Computed values

BaPt4Sr3Te4 (C2/m) by HSE06 => unit cell volume 649.4 Å³, number of formula units Z 2